Calculated properties

crystal; symmetry; functional; result
W2Si (tungsten silicide); I4/mcm; r²SCAN; conventional cell volume (Z = 4) 172.7 Å³
Ag7O4; R-3m; r²SCAN; "unit cell volume (hexagonal axes) 606.5 Å³; number of formula units Z 3"
SrCaYO3 (strontium calcium yttrium oxide); C2/m; r²SCAN; "cell volume (24 atoms) 355.0 Å³; volume per atom 14.79 Å³"
rhombohedral neodymium aluminum oxide; -; r²SCAN; conventional cell volume (hexagonal axes, Z = 6) 318.3 Å³
lutetium monosulfide; F-43m; PBE+D3; "unit cell volume 208.3 Å³; number of atoms in the cell 8"
Ho2SiI2; R-3m; HSE; "conventional cell volume (hexagonal axes, Z = 3) 522.3 Å³; volume per atom 34.82 Å³"
kyawthuite (bismuth antimonate); -; HSE; "unit cell volume 317.8 Å³; number of atoms in the cell 24"
Ca2Ti2SnO8 (calcium titanium tin oxide); C2/m; rigid-ion Morse (force field); "unit cell volume (Z = 2) 341.4 Å³; volume per atom 13.13 Å³"
Li2TaNbO6; R3; AM05; "unit cell volume (hexagonal axes) 319.8 Å³; number of formula units Z 3; volume per atom 10.66 Å³"
Pb2In2O5 (lead indium oxide); P4/mmm; r²SCAN; "conventional cell volume 139.8 Å³; number of atoms in the cell 9; volume per atom 15.53 Å³"
GdCuO2 (gadolinium copper oxide); R-3m; r²SCAN; "volume of the unit cell (hexagonal axes) 192.0 Å³; number of atoms in the cell 12; volume per atom 16.00 Å³"
CuLiPO3F; Pnma; HSE; unit cell volume (Z = 4) 460.9 Å³
AuAgSn2; P-3m1; LDA; unit cell volume (Z = 1) 87.54 Å³
PdIr3GeSi3; Pm; LDA; "unit cell volume 115.3 Å³; number of atoms in the cell 8; volume per atom 14.41 Å³"
La2GaAlO6; P4/mbm; GGA-PBEsol; "unit cell volume 224.3 Å³; number of formula units Z 2"
diantimony tritelluride; Pnma; HSE06+D3; "unit-cell volume (20 atoms) 611.0 Å³; volume per atom 30.55 Å³"